Calculated properties

According to the RPA on the volume (on r2SCAN's orbitals), HfMo4C5 in R-3m has a V0 (RPA) of 10.61 Å3/atom.